Calculated properties

compound; symmetry; functional; result
Li2S2O7; Pnma; DFT (r2SCAN); "gap slope with pressure 60.9 meV/GPa; computed gap slope with log volume -2.32 eV; computed least direct gap slope with log volume -2.35 eV; hydrostatic bulk modulus 38.1 GPa"
Hf2RuPdSb2; I-42d, tetragonal; HSE06 + spin-orbit coupling; "undoped Seebeck coefficient (a, 600 K) 80 μV/K; undoped Seebeck coefficient (a, 900 K) 58 μV/K; undoped Seebeck coefficient (c, 600 K) 424 μV/K; undoped Seebeck coefficient (c, 900 K) 313 μV/K"